AuSn2 alloyed with Co at 2 of 8 Au positions; r2SCAN meta-GGA; volume change vs. the unreacted elements -0.60 %; formation energy (E_form) -0.1122 eV/atom; energy relative to competing phases 0.0182 eV/atom